Task: estimate the PET-OMat-S (machine-learned potential) result for orthorhombic cobalt nickel silicide CoNiSi₂ [Pmm2].
Answer: cell volume V (Z = 1) 45.67 Å³

Task: estimate the PET-OMat-S (machine-learned potential) result for tetragonal intermetallic Ti₃FeIr₂ [P4/mmm].
Answer: cell volume 86.36 Å³ and number of formula units Z 1

Q: What does r2SCAN give for orthorhombic magnesium manganese cobalt boride Mg₂MnCo₅B₂ [Pbam]?
A: The cell volume V is 216.0 Å³ and the number of formula units Z is 2.

Task: estimate the PET-OMAD-S (machine-learned potential) result for tetragonal lithium tin oxide Li₄SnO₄ [I4/m].
Answer: cell volume 200.2 Å³ and number of atoms in the cell 18

Q: What does r2SCAN give for monoclinic platinum iridium germanide Pt₃IrGe₄ [C2/m]?
A: The unit cell volume is 265.9 Å³ and the number of atoms in the cell is 16.

Task: estimate the SevenNet-l3i5 (machine-learned potential) result for monoclinic Hg₂Sn₂AsSb₃ [Cm].
Answer: cell volume V 1111 Å³ and number of formula units Z 4

Q: What does RPBE give for tetragonal Sr₂SbF [P4/mmm]?
A: The cell volume (Z = 1) is 123.4 Å³ and the volume per atom is 30.85 Å³.

Q: What does PBEsol give for tetragonal intermetallic SnPb₃ [I4̄2d]?
A: The unit cell volume (Z = 4) is 484.0 Å³.

Task: estimate the r²SCAN+D3(BJ) result for orthorhombic intermetallic SrPdZn [Pnma].
Answer: unit cell volume (Z = 4) 260.5 Å³ and volume per atom 21.71 Å³

Task: estimate the r2SCAN result for ScCrF6 [Fm-3m].
Answer: conventional cell volume 479.0 Å³ and number of atoms in the cell 32

Q: What does r2SCAN give for rhombohedral barium bismuth tantalum oxide Ba₂BiTaO₆ [R3̄]?
A: The unit cell volume (hexagonal axes, Z = 3) is 474.2 Å³.

Q: What does PBEsol give for orthorhombic CsTlIF₂ [Imm2]?
A: The unit cell volume (Z = 4) is 573.9 Å³.

Q: What does r2SCAN give for tetragonal intermetallic AgAuIn₄ [P4/mmm]?
A: The cell volume is 142.9 Å³, the number of atoms in the cell is 6 and the volume per atom is 23.82 Å³.

Task: estimate the r²SCAN+rVV10 result for rhombohedral intermetallic V₃AlBi [R3m].
Answer: cell volume V (hexagonal axes) 2209 Å³ and number of formula units Z 24

Task: estimate the LAK result for Co3Sn2S2 [R-3m].
Answer: cell volume (hexagonal axes) 365.6 Å³ and number of atoms in the cell 21

Q: What does PBE give for CrN [P63mc]?
A: The unit cell volume is 131.0 Å³ and the number of formula units Z is 8.

Task: estimate the r2SCAN result for trigonal Si₆GeC₅ [P31m].
Answer: unit cell volume (12 atoms) 141.1 Å³

Q: What does MACE-MPA-0 (machine-learned potential) give for MgHg4O5 [R3m]?
A: The cell volume (hexagonal axes) is 514.9 Å³ and the number of atoms in the cell is 30.

Task: estimate the HSE06 result for PtPd2Tl [C2/m].
Answer: conventional cell volume (Z = 2) 132.4 Å³ and volume per atom 16.55 Å³

Q: What does SevenNet-l3i5 (machine-learned potential) give for tetragonal Na₂Ta₂S₅O [I4/mmm]?
A: The cell volume V (20 atoms) is 411.2 Å³ and the volume per atom is 20.56 Å³.

Task: estimate the r2SCAN result for Cs2KCoH6 [Fm-3m].
Answer: cell volume 648.8 Å³ and number of atoms in the cell 40

Task: estimate the r2SCAN result for tetragonal intermetallic PdCu₃Au₄ [P4/mmm].
Answer: volume of the conventional unit cell 119.4 Å³ and number of formula units Z 1

Task: estimate the r²SCAN+rVV10 result for trigonal thallium indium phosphide TlIn₅P₆ [P31m].
Answer: conventional cell volume (Z = 1) 309.0 Å³

Q: What does HSE06 give for LuScMnFe3C4 [C2]?
A: The volume of the conventional unit cell (Z = 2) is 208.0 Å³.